Computed values

formula & space group & method & magnitude of C$_Q$(In) [MHz] & highest In NQR frequency [MHz] \\
\hline
Cs$_2$CeIn$_2$As$_4$ & No. 12 & r²SCAN+rVV10 & 94.5 & 15.0 \\